Computed values

We ran DFT-r2SCAN on NaOCN (R3m) and found that its electronic permittivity by r2SCAN is 2.14.
When InGaTe2 (indium gallium telluride) (R3m) is calculated with DFT-r2SCAN, the electronic permittivity by r2SCAN is 9.46.
When monoclinic GaTe (C2/m) is calculated with DFT-r2SCAN, the electronic permittivity by r2SCAN is 9.86. Experimentally, GaTe (C2/m) has an electronic permittivity of 6.2.
When As1 Be1 Na1 O4 (I-4) is calculated with DFT-r2SCAN, the electronic permittivity by r2SCAN is 2.62.
When Be1 C4 N4 Se4 Zn1 (P-4) is calculated with DFT-r2SCAN, the electronic permittivity by r2SCAN is 3.00.
We ran DFT-r2SCAN on corundum-type Rh2O3 and found that its electronic permittivity by r2SCAN is 14.22.
We ran DFT-r2SCAN on orthorhombic CaZrO3 and found that its electronic permittivity by r2SCAN is 4.27.
When RbInH2 (I41/amd) is calculated with DFT-r2SCAN, the electronic permittivity by r2SCAN is 6.85.
When Ba2LaGaO5 (barium lanthanum gallium oxide) (Pbcm) is calculated with DFT-r2SCAN, the electronic permittivity by r2SCAN is 4.06.
We ran DFT-r2SCAN on O4 Pb1 S1 (Cmcm) and found that its electronic permittivity by r2SCAN is 3.26.
When Cu2AlRhO4 (P2/m) is calculated with DFT-r2SCAN, the electronic permittivity by r2SCAN is 7.05.
We ran DFT-r2SCAN on Na2LiAlF6 (sodium lithium aluminum fluoride) (P21/c) and found that its electronic permittivity by r2SCAN is 1.90.
We ran DFT-r2SCAN on BaLa2ZnO5 (barium lanthanum zinc oxide) (I4/mcm) and found that its electronic permittivity by r2SCAN is 4.46.
When stibnite Sb2S3 is calculated with DFT-r2SCAN, the electronic permittivity by r2SCAN is 11.20. Measurements on Sb2S3 (Pnma) find an electronic permittivity of 9.5 (along c, 320 K, infrared reflectance).
We ran DFT-r2SCAN on m-LaNbO4 and found that its electronic permittivity by r2SCAN is 4.48.
We ran DFT-r2SCAN on Cs2O2 (cesium oxide) (Immm) and found that its electronic permittivity by r2SCAN is 2.97.
We ran DFT-r2SCAN on I1 O1 Sc1 (Pmmn) and found that its electronic permittivity by r2SCAN is 4.58.
When high-temperature BaSiO3 is calculated with DFT-r2SCAN, the electronic permittivity by r2SCAN is 2.84.
We ran DFT-r2SCAN on Pb3TeO4I2 (Amm2) and found that its electronic permittivity by r2SCAN is 6.11.
When KAuS (potassium gold sulfide) (Cmcm) is calculated with DFT-r2SCAN, the electronic permittivity by r2SCAN is 4.34.
When KLiZnO2 (potassium lithium zinc oxide) (P3m1) is calculated with DFT-r2SCAN, the electronic permittivity by r2SCAN is 3.34.
When RhVO4 (rhodium vanadium oxide) (I41md) is calculated with DFT-r2SCAN, the electronic permittivity by r2SCAN is 15.60.
We ran DFT-r2SCAN on Br1 I3 Na4 (Pm-3m) and found that its electronic permittivity by r2SCAN is 3.09.
We ran DFT-r2SCAN on AgTaO3 (silver tantalum oxide) (R-3c) and found that its electronic permittivity by r2SCAN is 5.92.